DFT results

Fr3IF2 (space group Immm, no. 71)
functional: r2SCAN+rVV10
unit-cell volume (12 atoms): 466.9 Å³
volume per atom: 38.91 Å³

CdMgS2 (space group P4/mmm)
functional: PBEsol
unit-cell volume: 74.66 Å³
number of atoms in the cell: 4

SrTa2O6 (space group Pnma, no. 62)
functional: r2SCAN
unit-cell volume: 474.5 Å³
number of formula units Z: 4

La2Fe2Te5 (space group Cmc21, no. 36)
functional: r2SCAN
unit-cell volume: 1030 Å³
number of atoms in the cell: 36
volume per atom: 28.62 Å³

Ni14O13F2 (space group Immm, no. 71)
functional: r2SCAN+U+rVV10
unit-cell volume (58 atoms): 544.0 Å³
volume per atom: 9.380 Å³

PtRhO2 (space group R-3m, no. 166)
functional: r2SCAN
unit-cell volume (hexagonal axes, 12 atoms): 142.4 Å³

Zn(NH3)CN2 (space group Cc, no. 9)
functional: r2SCAN+rVV10
unit-cell volume (Z = 4): 368.0 Å³

C12H10Ho2O16 (space group P-1)
functional: r2SCAN+rVV10
unit-cell volume: 389.2 Å³
number of formula units Z: 1

Zr4Ru7Si2Sb2 (space group Cmm2)
functional: PBEsol
unit-cell volume: 484.8 Å³
number of atoms in the cell: 30

Li2PdGa (space group F-43m, no. 216)
functional: PET-OMAD-S (machine-learned potential)
unit-cell volume: 217.3 Å³
number of formula units Z: 4

Mg3Zn5O8 (space group C2, no. 5)
functional: vdW-DF2
unit-cell volume: 432.7 Å³
number of formula units Z: 2

Co6Sn5Al (space group Cmmm, no. 65)
functional: r2SCAN
unit-cell volume: 351.1 Å³
number of atoms in the cell: 24

Zr2O3 (space group P-4m2)
functional: PBE
unit-cell volume: 57.10 Å³
number of formula units Z: 1
volume per atom: 11.42 Å³

Rb2CuVTe4 (space group Fddd, no. 70)
functional: r2SCAN+rVV10
unit-cell volume: 2215 Å³
number of atoms in the cell: 64
volume per atom: 34.61 Å³

C2H6I5SeTa (space group Cmc21)
functional: rVV10
unit-cell volume (60 atoms): 1460 Å³

mu-Nb7Ni6
functional: r2SCAN
unit-cell volume (hexagonal axes, 39 atoms): 564.9 Å³

rocksalt NaH
functional: PBEsol
unit-cell volume: 109.9 Å³
number of atoms in the cell: 8
volume per atom: 13.74 Å³

Hf2Ge (space group I4/mcm, no. 140)
functional: PBEsol
unit-cell volume (Z = 4): 225.4 Å³
volume per atom: 18.78 Å³

ZnAl2ZrN4 (space group Pm)
functional: HSE06
unit-cell volume (8 atoms): 95.94 Å³
volume per atom: 11.99 Å³

La3NdTe4Cl4 (space group Fmm2, no. 42)
functional: PBEsol
unit-cell volume: 1300 Å³
number of formula units Z: 4

C14H18Ag2Cl4N2 (space group C2/m, no. 12)
functional: MACE-MPA-0+D3(BJ) (machine-learned potential)
unit-cell volume: 882.7 Å³
number of formula units Z: 2

Mg3O2Se (space group I4/mmm)
functional: r2SCAN+rVV10
unit-cell volume: 1980 Å³
number of atoms in the cell: 144
volume per atom: 13.75 Å³

LiTaF6 (space group Fm-3m, no. 225)
functional: HSE06
unit-cell volume: 489.9 Å³
number of formula units Z: 4
volume per atom: 15.31 Å³

Rb5AuI4 (space group I4/mmm, no. 139)
functional: PBEsol
unit-cell volume (20 atoms): 943.7 Å³

HfZrC2 (space group R-3m)
functional: PET-OMAD-S (machine-learned potential)
unit-cell volume (hexagonal axes): 149.9 Å³
number of formula units Z: 3

NaAg7Ga8O16 (space group P1, no. 1)
functional: r2SCANh
unit-cell volume (32 atoms): 431.7 Å³
volume per atom: 13.49 Å³

P (space group C2/m)
functional: HSE06+D3
unit-cell volume (16 atoms): 367.7 Å³

Heusler Ni2MnSn (space group Fm-3m, no. 225)
functional: HSEsol
unit-cell volume: 214.9 Å³
number of formula units Z: 4

Mg3W4O16 (space group P1, no. 1)
functional: r2SCAN+U
unit-cell volume: 538.2 Å³
number of atoms in the cell: 46

SrPbCu2O2Se2 (space group P3m1, no. 156)
functional: r2SCAN+rVV10
unit-cell volume: 155.4 Å³
number of formula units Z: 1

CaPdAlSi2 (space group I-4m2)
functional: r2SCAN+SOC
unit-cell volume: 175.4 Å³
number of formula units Z: 2

La3YBi4 (space group Cmmm)
functional: PET-OMat-S (machine-learned potential)
unit-cell volume (Z = 2): 571.0 Å³